Simulation summary

We ran DFT (r2SCAN) on a-Zr₀.₄₅Hf₀.₂₇Ta₀.₁₇Al₀.₁₁O₂.₀₃ (remark: a learned potential made the glass) and found that its static k value is 17.926.
When a-Hf₀.₄₅Ta₀.₂₆Zr₀.₁₆La₀.₁₃O₂.₀₆ is calculated with DFT (r2SCAN) (remark: a learned potential made the glass), the static k value is 20.272.
We ran DFT (r2SCAN) on a-Se₀.₅₉Si₀.₃₂Ge₀.₀₉ (remark: a learned potential made the glass) and found that its static k value is 8.439.
We ran DFT (r2SCAN) on a-Al₀.₅₂Mg₀.₂₅P₀.₂₃O₁.₆ (remark: a learned potential made the glass) and found that its static k value is 7.63.